Computed values

HfWTiN3 [Imm2] by PBEsol -> unit-cell volume (12 atoms) 122.9 Å³, volume per atom 10.24 Å³
MnCu2TeO6 [R3, rhombohedral] by PBEsol -> unit-cell volume (hexagonal axes) 309.0 Å³, number of atoms in the cell 30
ScIn2AlN4 [R-3m] by PET-OMAD-S (machine-learned potential) -> unit-cell volume (hexagonal axes, 24 atoms) 267.2 Å³
K2PdBr4 (potassium tetrabromopalladate(II)) [I4/mmm, tetragonal] by MACE-MPA-0 (machine-learned potential) -> unit-cell volume (Z = 2) 463.1 Å³
V3C [Cmcm, orthorhombic] by PBEsol -> unit-cell volume (16 atoms) 168.2 Å³, volume per atom 10.51 Å³
Sr3Mg3N2Sb2 [Fmmm, orthorhombic] by PBEsol -> unit-cell volume 870.6 Å³, number of formula units Z 4, volume per atom 21.77 Å³
MoZrN2 [P63/mmc] by LAK -> unit-cell volume (8 atoms) 90.68 Å³, volume per atom 11.33 Å³
Ti3Zn [Pm-3m] by r²SCAN -> unit-cell volume (Z = 1) 64.52 Å³